Computed values

GeBi2Te4 (space group I-4m2) | MACE-MPA-0 (machine-learned potential) | volume of the unit cell 474.5 Å³ | number of atoms in the cell 14
BaMgYTaO6 (space group F-43m, #216) | LDA | volume of the unit cell 487.8 Å³ | number of formula units Z 4